When holes in Ga2Se5 in C2/m is calculated with HSE06 with spin–orbit coupling, the Seebeck coefficient at 600 K and a carrier concentration of 1e+18 cm⁻³ is 641 μV/K, the Seebeck coefficient at 600 K and a carrier concentration of 1e+19 cm⁻³ is 444 μV/K, the Seebeck coefficient at 600 K and a carrier concentration of 1e+20 cm⁻³ is 253 μV/K and the Seebeck coefficient at 600 K and a carrier concentration of 1e+21 cm⁻³ is 95 μV/K.
When DyCuAl₃ in #107 is calculated with r2SCAN, the density is 5.68 g/cc, the ΔE vs. competing phases is -4 meV/atom and the DOS at EF is 0.24 per eV per atom.
We ran MS1 on Cu₃Ag₆In₂ in #12 (on the lattice of Au3Ag6In2) and found that its DOS near EF (about ±0.4 eV) is 0.296 states/eV per atom.
When alpha-Cu₇PSe₆ is calculated with r2SCAN, the VB1–VB2 splitting is 0.00 eV.
We ran r2SCAN on Y3Pt2Ga4 in C2/m and found that its Y 4d PDOS per atom integrated over occupied states is 2.0, its yttrium 4d band centre (filled states only, Fermi level at zero) is -2.71 eV, its Pt 5d PDOS per atom integrated over occupied states is 9.0, its platinum 5d band centre (filled states only, Fermi level at zero) is -3.48 eV, its Ga 4s PDOS per atom integrated over occupied states is 1.1 and its gallium 4s band centre (filled states only, Fermi level at zero) is -6.72 eV.
We ran r2SCAN on ZrBe₅ in #191 and found that its Re εr at 633 nm wavelength is 5.5 and its optical dielectric constant (imaginary part, 633 nm) is 18.
When the (001) surface plane of Na(H₃PO₄)(HSO₄) in #4 (O-terminated, with Na beneath) is calculated with r2SCAN+rVV10, the surface formation energy is 0.39 J m⁻².
We ran r2SCAN on Hg₃CrO₄S₂ in #14 and found that its E_form is -0.96 eV atom⁻¹.